Simulation summary

crystal & symmetry & functional & result \\
\hline
ScIr$_{2}$PdB & No. 123 & r²SCAN & volume of the conventional unit cell 70.95 Å³; number of formula units Z 1 \\
Ga$_{5}$AlN$_{4}$P$_{2}$ & No. 8 & MACE-MPA-0 (machine-learned potential) & unit cell volume 340.9 Å³; number of atoms in the cell 24 \\
CoCdZn$_{2}$O$_{4}$ & No. 6 & MACE-MPA-0 (machine-learned potential) & volume of the conventional unit cell (Z = 1) 107.1 Å³ \\
ZnNb$_{2}$Se$_{6}$ & No. 12 & r2SCAN+rVV10 & volume of the conventional unit cell 409.2 Å³; number of atoms in the cell 18 \\
HfPd$_{4}$Zn$_{3}$ & No. 51 & r²SCAN & unit-cell volume 239.7 Å³; number of formula units Z 2 \\
In5GaN6 & Cm & PET-MAD-S 1.6 (machine-learned potential) & volume of the unit cell (Z = 2) 355.4 Å³; volume per atom 14.81 Å³ \\
Li$_{5}$V$_{3}$O$_{8}$ & No. 5 & r2SCAN+U & volume of the conventional unit cell (Z = 2) 273.9 Å³ \\
Hf$_{13}$C$_{8}$P$_{3}$S$_{3}$ & No. 156 & r²SCAN & unit cell volume (Z = 1) 407.7 Å³ \\